orthorhombic Ir3Cu in Cmmm; hybrid DFT (HSE06); unit-cell volume (Z = 2) 109.0 Å³
rhombohedral SnMnBa2O6 in R-3m; DFT (r2SCAN); volume of the conventional unit cell (hexagonal axes, 60 atoms) 831.0 Å³
tetragonal MoTi2Mg in P4/mmm; SevenNet-0 (machine-learned potential) (remark: doubtful: it relaxed to a cell whose proportions differ from the given one's by over 8%); volume of the conventional unit cell 72.32 Å³; number of formula units Z 1
monoclinic Ga2Tl2Te3 in C2/m; r2SCAN+rVV10; unit cell volume 909.7 Å³; number of formula units Z 4; volume per atom 32.49 Å³
monoclinic BiBeBa2N in P21/m; r2SCAN+rVV10; unit cell volume (10 atoms) 341.0 Å³
rhombohedral AlAu2Ca in R-3m; DFT (r2SCAN); cell volume (hexagonal axes, Z = 3) 260.0 Å³
tetragonal CuNd2BaO5 in P4/mbm; DFT (PBE); volume of the conventional unit cell (18 atoms) 268.7 Å³
monoclinic SnGa2Al2As2Se in C2; hybrid DFT (HSE06); unit-cell volume (16 atoms) 399.2 Å³
zinc blende GaAs in F-43m; DFT (r2SCAN); volume of the unit cell 182.0 Å³; number of formula units Z 4; volume per atom 22.75 Å³
triclinic FrAs2S4 in P-1; r2SCAN+rVV10; cell volume V (14 atoms) 385.3 Å³
hexagonal SnTi4SiC2 in P-6m2; PET-OMat-S (machine-learned potential); volume of the unit cell 112.0 Å³; number of atoms in the cell 8
orthorhombic PdCo4 in Cmcm; DFT (PBE); unit cell volume 238.1 Å³; number of atoms in the cell 20
hexagonal RhTiGe in P63/mmc; r2SCAN+D3(BJ); unit cell volume (6 atoms) 86.27 Å³
orthorhombic HfAgCsS3 in Cmcm; hybrid DFT (HSE06); cell volume 613.4 Å³; number of formula units Z 4
Cu4AlGaS6 in Cm; HISS; unit cell volume (24 atoms) 438.4 Å³; volume per atom 18.26 Å³
cubic Al5Sc3O12 in Ia-3d; DFT-LDA; cell volume 1538 Å³; number of atoms in the cell 160; volume per atom 9.610 Å³
Td-WSe2; PBE+D3(BJ); cell volume V 245.2 Å³; number of formula units Z 4; volume per atom 20.43 Å³
orthorhombic HfCaTlF7 in Cmcm; DFT (r2SCAN); cell volume V (40 atoms) 649.2 Å³
cubic ZnCa3O4 in Pm-3m; DFT-LDA; volume of the unit cell (Z = 1) 97.93 Å³
tetragonal ordered Ta0.5Nb0.5Ga3 in P4/mmm; DFT (PBEsol); conventional cell volume 124.3 Å³; number of atoms in the cell 8; volume per atom 15.54 Å³
In3GaP4 in Cm; DFT (PBE); unit cell volume 400.0 Å³; number of atoms in the cell 16
matlockite-type BaFI; CHGNet 0.3.0 (machine-learned potential); unit cell volume (Z = 2) 184.2 Å³; volume per atom 30.71 Å³
hcp Pd in P63/mmc; DFT (PBE); volume of the conventional unit cell 30.74 Å³; number of atoms in the cell 2
rock-salt ZrN in Fm-3m; rev-vdW-DF2; unit cell volume 97.10 Å³; number of formula units Z 4; volume per atom 12.14 Å³
CaNiO3 in I4/mcm; CHGNet 0.3.0 (machine-learned potential); volume of the conventional unit cell 212.2 Å³; number of formula units Z 4
triclinic GaAl3Se2S2Te2 in P1; DFT (PBEsol) (remark: doubtful: two programs disagree under PBEsol); unit cell volume 264.2 Å³; number of atoms in the cell 10
TaW4GeSi9 in I4mm; DFT (PBE); conventional cell volume (Z = 2) 421.6 Å³
orthorhombic CoNdO3 in Pnma; DFT (PBE); unit cell volume 222.0 Å³; number of atoms in the cell 20
rhombohedral CuPt6Y2B in R-3m; DFT (r2SCAN); volume of the unit cell (hexagonal axes, Z = 3) 522.0 Å³
Hf2Rh3Cd in P4/mmm; DFT (r2SCAN); cell volume V (Z = 1) 101.3 Å³
hexagonal VHf6SiC4 in P-6m2; PET-OMat-S (machine-learned potential); unit cell volume (Z = 1) 177.2 Å³
orthorhombic Ti2CN in Pnnm; DFT (PBEsol); unit cell volume (Z = 2) 77.14 Å³; volume per atom 9.643 Å³